Calculated properties

Compound	Symmetry	Case	Method	Remark	Result
Hg5SSeTe3	R3m	-1% uniaxial strain along [0001]	GGA-PBEsol	-	min. optical phonon freq. at Γ (imag. as negative) 13.80 cm^-1
CuMg4Ni3O8	C2/m	-	r2SCAN+U	-	incompressibility 184 GPa
YAgPb	P-62m, hexagonal	-	HSE06 hybrid DFT	-	bandgap calculated with spin–orbit coupling (SOC) 0.00 eV
green phase Gd211	-	-	r2SCAN meta-GGA	-	G-modulus 65.4 GPa; elastic modulus 167 GPa; Poisson's ratio ν 0.28; ρ_calc 7.77 g/cm^3; bulk modulus (K) 125 GPa; A_U 0.31
CaB2S4	R-3, rhombohedral	-	r2SCAN meta-GGA	-	11 component of the elastic stiffness tensor in Voigt notation 84.6 GPa; 12 component of the elastic stiffness tensor in Voigt notation 37.6 GPa; 13 component of the elastic stiffness tensor in Voigt notation 8.7 GPa; 33 component of the elastic stiffness tensor in Voigt notation 36.9 GPa; 44 component of the elastic stiffness tensor in Voigt notation 3.0 GPa; 14 component of the elastic stiffness tensor in Voigt notation -1.2 GPa
V2Co9Pd	P4/mmm	-	r2SCAN meta-GGA	-	interband imaginary permittivity ε″ at 0.5 eV 95; interband imaginary permittivity ε″ at 0.75 eV 71; interband imaginary permittivity ε″ at 1 eV 54; interband imaginary permittivity ε″ at 1.25 eV 53; interband imaginary permittivity ε″ at 1.5 eV 48; interband imaginary permittivity ε″ at 2 eV 32
Ca3SiO	Imma	-3% biaxial strain in the (010) plane	r2SCAN meta-GGA	-	energy relative to the unstrained structure 20.49 meV per atom; ⟨σ_∥⟩ (tension positive) -5.432 GPa
MoZn2Ga	P4/mmm	-	r2SCAN meta-GGA	-	ΔE_f -0.05 eV atom⁻¹
Y6As3P2Se	C2/m	-	r2SCAN meta-GGA	-	principal EFG component V_zz at the P site -0.31 ×10²¹ V/m²; P quadrupolar asymmetry parameter η_Q 0.33; principal EFG component V_zz at the Se site -1.32 ×10²¹ V/m²; Se quadrupolar asymmetry parameter η_Q 0.53
largely disordered Pb3Ir/a-Al2O3, with 2 interfacial O atoms per nm²	-	-	r2SCAN with HSE06 band edges	a learned potential made the glass; doubtful	p-type Schottky barrier 3.92 eV
Ag3SiTe4	I-42m, tetragonal	-	r2SCAN+rVV10	-	ε_1 at 633 nm 7.2; imaginary part of the dielectric function at 633 nm 4.2
Sr2IrZn	R3m	-	r2SCAN+rVV10	-	cell volume per atom 31.9 A^3/atom
Eu3Ga2	C2/c, monoclinic	-	r2SCAN meta-GGA	-	G-modulus 15.9 GPa; elastic modulus 41.2 GPa; Poisson's ratio ν 0.30; ρ_calc 6.95 g/cm^3; bulk modulus (K) 33.3 GPa; A_U 2.3
InSn2Br5	I4/mcm, tetragonal	-	r2SCAN+rVV10	-	valence-band hole effective mass within the ab plane 0.98 mₑ; effective hole mass along the crystallographic c axis 1.3 mₑ
Fe(H2PO4)2·2H2O	P21/c, monoclinic	-	r2SCAN+U+rVV10 shifted to the HSE06 gap	-	refractive index n at 589 nm for polarisation normal to (100) 1.56; refractive index n_b at 589 nm 1.60; refractive index n in the crystallographic c direction at λ = 589 nm 1.62
Li3YSe3	R-3, rhombohedral	-	r2SCAN meta-GGA	-	incompressibility 41 GPa